Calculated properties

According to r2SCAN+rVV10 shifted to the HSE06 gap, KPb2Cl5 (P21/c) has a zero-frequency electronic refractive index of 2.02, a clamped-ion dielectric permittivity ε(∞) of 4.09, a n at 589 nm of 2.09, a birefringence Δn at long wavelengths of 0.016, a birefringence value (Δn) at λ = 589 nm of 0.016 and a ν_d of 23. At the r2SCAN shifted to the HSE06 gap level, lithium beryllium phosphate (LiBePO4) (R3) shows a zero-frequency electronic refractive index of 1.57, a clamped-ion dielectric permittivity ε(∞) of 2.48, a n at 589 nm of 1.58, a birefringence Δn at long wavelengths of 0.006, a birefringence value (Δn) at λ = 589 nm of 0.006 and a ν_d of 97. According to r2SCAN shifted to the HSE06 gap + SOC, KLuTe2 (P6_3/mmc) has a zero-frequency electronic refractive index of 2.49, a clamped-ion dielectric permittivity ε(∞) of 6.22, a n at 589 nm of 2.77, a birefringence Δn at long wavelengths of 0.149, a birefringence value (Δn) at λ = 589 nm of 0.257 and a direct-transition absorption onset at α = 1 × 10⁴ cm⁻¹ of 2.76 eV. According to r2SCAN shifted to the HSE06 gap, Hf2Pt2GaSb (I-42d) has a zero-frequency electronic refractive index of 3.87, a clamped-ion dielectric permittivity ε(∞) of 15.0, a n at 589 nm of 5.08, a birefringence Δn at long wavelengths of 0.009, a birefringence value (Δn) at λ = 589 nm of 0.009 and a direct-transition absorption onset at α = 1 × 10⁴ cm⁻¹ of 1.76 eV. According to r2SCAN+U shifted to the HSE06 gap, AgZnNiF6 (C2/c) has a zero-frequency electronic refractive index of 1.78, a clamped-ion dielectric permittivity ε(∞) of 3.17, a n at 589 nm of 2.02, a birefringence Δn at long wavelengths of 0.108, a birefringence value (Δn) at λ = 589 nm of 0.178 and a direct-transition absorption onset at α = 1 × 10⁴ cm⁻¹ of 2.27 eV. At the r2SCAN+rVV10 shifted to the HSE06 gap level, phenanthrene (C14H10) shows a zero-frequency electronic refractive index of 1.94, a clamped-ion dielectric permittivity ε(∞) of 3.78, a n at 589 nm of 2.05, a birefringence Δn at long wavelengths of 0.586, a birefringence value (Δn) at λ = 589 nm of 0.725 and a ν_d of 11. According to r2SCAN shifted to the HSE06 gap, Sr2LaNbO6 (P2_1/c) has a zero-frequency electronic refractive index of 2.02, a clamped-ion dielectric permittivity ε(∞) of 4.07, a n at 589 nm of 2.06, a birefringence Δn at long wavelengths of 0.014, a birefringence value (Δn) at λ = 589 nm of 0.016 and a ν_d of 31. According to r2SCAN shifted to the HSE06 gap, CsAgH2 (I-42d) has a zero-frequency electronic refractive index of 2.13, a clamped-ion dielectric permittivity ε(∞) of 4.54, a n at 589 nm of 2.25, a birefringence Δn at long wavelengths of 0.001, a birefringence value (Δn) at λ = 589 nm of 0.001 and a ν_d of 13. According to r2SCAN shifted to the HSE06 gap, NpO(SO4) (C2/c) has a zero-frequency electronic refractive index of 1.75, a clamped-ion dielectric permittivity ε(∞) of 3.05, a n at 589 nm of 1.79, a birefringence Δn at long wavelengths of 0.287, a birefringence value (Δn) at λ = 589 nm of 0.347 and a ν_d of 20. At the r2SCAN+rVV10 shifted to the HSE06 gap level, Na3PuBr7 (Cm) shows a zero-frequency electronic refractive index of 1.88, a clamped-ion dielectric permittivity ε(∞) of 3.55, a n at 589 nm of 2.01, a birefringence Δn at long wavelengths of 0.050, a birefringence value (Δn) at λ = 589 nm of 0.218 and a direct-transition absorption onset at α = 1 × 10⁴ cm⁻¹ of 1.63 eV. According to r2SCAN shifted to the HSE06 gap, SrZr2F10 (C2/c) has a zero-frequency electronic refractive index of 1.50, a clamped-ion dielectric permittivity ε(∞) of 2.26, a n at 589 nm of 1.51, a birefringence Δn at long wavelengths of 0.018, a birefringence value (Δn) at λ = 589 nm of 0.019 and a ν_d of 81. According to r2SCAN+rVV10 shifted to the HSE06 gap, CsRb2LiO2 (Pnnm) has a zero-frequency electronic refractive index of 1.78, a clamped-ion dielectric permittivity ε(∞) of 3.16, a n at 589 nm of 1.84, a birefringence Δn at long wavelengths of 0.064, a birefringence value (Δn) at λ = 589 nm of 0.081 and a ν_d of 17. At the r2SCAN shifted to the HSE06 gap level, TlAu(IO3)4 (C2) shows a zero-frequency electronic refractive index of 2.10, a clamped-ion dielectric permittivity ε(∞) of 4.41, a n at 589 nm of 2.18, a birefringence Δn at long wavelengths of 0.201, a birefringence value (Δn) at λ = 589 nm of 0.231 and a ν_d of 19. At the r2SCAN shifted to the HSE06 gap level, YBiO3 (C2/c) shows a zero-frequency electronic refractive index of 2.10, a clamped-ion dielectric permittivity ε(∞) of 4.40, a n at 589 nm of 2.16, a birefringence Δn at long wavelengths of 0.050, a birefringence value (Δn) at λ = 589 nm of 0.060 and a ν_d of 25. According to r2SCAN shifted to the HSE06 gap, CaSn2O5 (P-1) has a zero-frequency electronic refractive index of 1.90, a clamped-ion dielectric permittivity ε(∞) of 3.62, a n at 589 nm of 1.94, a birefringence Δn at long wavelengths of 0.038, a birefringence value (Δn) at λ = 589 nm of 0.037 and a ν_d of 29. At the r2SCAN+rVV10 shifted to the HSE06 gap level, TlAuH2F8 (P-1) shows a zero-frequency electronic refractive index of 1.72, a clamped-ion dielectric permittivity ε(∞) of 2.95, a n at 589 nm of 1.76, a birefringence Δn at long wavelengths of 0.246, a birefringence value (Δn) at λ = 589 nm of 0.275 and a direct-transition absorption onset at α = 1 × 10⁴ cm⁻¹ of 3.18 eV. According to r2SCAN+rVV10 shifted to the HSE06 gap, K2LiPaTe4 (P2/m) has a zero-frequency electronic refractive index of 2.56, a clamped-ion dielectric permittivity ε(∞) of 6.54, a n at 589 nm of 2.90, a birefringence Δn at long wavelengths of 0.328, a birefringence value (Δn) at λ = 589 nm of 0.879 and a direct-transition absorption onset at α = 1 × 10⁴ cm⁻¹ of 1.80 eV. According to r2SCAN shifted to the HSE06 gap, Ba3Sc2AmO9 (P-3m1) has a zero-frequency electronic refractive index of 2.19, a clamped-ion dielectric permittivity ε(∞) of 4.80, a n at 589 nm of 2.34, a birefringence Δn at long wavelengths of 0.053, a birefringence value (Δn) at λ = 589 nm of 0.203 and a direct-transition absorption onset at α = 1 × 10⁴ cm⁻¹ of 1.97 eV. At the r2SCAN+rVV10 shifted to the HSE06 gap level, PbBi6S10 (R-3m) shows a zero-frequency electronic refractive index of 3.55, a clamped-ion dielectric permittivity ε(∞) of 12.6, a n at 589 nm of 4.55, a birefringence Δn at long wavelengths of 0.192, a birefringence value (Δn) at λ = 589 nm of 0.120 and a direct-transition absorption onset at α = 1 × 10⁴ cm⁻¹ of 1.83 eV. According to r2SCAN+rVV10 shifted to the HSE06 gap, KPrGeSe4 (P2_1) has a zero-frequency electronic refractive index of 2.40, a clamped-ion dielectric permittivity ε(∞) of 5.75, a n at 589 nm of 2.57, a birefringence Δn at long wavelengths of 0.115, a birefringence value (Δn) at λ = 589 nm of 0.163 and a direct-transition absorption onset at α = 1 × 10⁴ cm⁻¹ of 2.73 eV. According to r2SCAN shifted to the HSE06 gap, CsNdP4O12 (P21/c) has a zero-frequency electronic refractive index of 1.62, a clamped-ion dielectric permittivity ε(∞) of 2.63, a n at 589 nm of 1.63, a birefringence Δn at long wavelengths of 0.009, a birefringence value (Δn) at λ = 589 nm of 0.009 and a ν_d of 77. At the r2SCAN shifted to the HSE06 gap level, K2CdGe2O6 (C222_1) shows a zero-frequency electronic refractive index of 1.67, a clamped-ion dielectric permittivity ε(∞) of 2.77, a n at 589 nm of 1.69, a birefringence Δn at long wavelengths of 0.011, a birefringence value (Δn) at λ = 589 nm of 0.011 and a ν_d of 36. According to r2SCAN+rVV10 shifted to the HSE06 gap, C5H16Cl2O9P2Zn (P-1) has a zero-frequency electronic refractive index of 1.60, a clamped-ion dielectric permittivity ε(∞) of 2.56, a n at 589 nm of 1.61, a birefringence Δn at long wavelengths of 0.073, a birefringence value (Δn) at λ = 589 nm of 0.077 and a ν_d of 63. At the r2SCAN shifted to the HSE06 gap level, K2In3 (I4/mmm) shows a zero-frequency electronic refractive index of 4.36, a clamped-ion dielectric permittivity ε(∞) of 19.0, a n at 589 nm of 3.95, a birefringence Δn at long wavelengths of 0.554, a birefringence value (Δn) at λ = 589 nm of 0.336 and a direct-transition absorption onset at α = 1 × 10⁴ cm⁻¹ of 0.81 eV.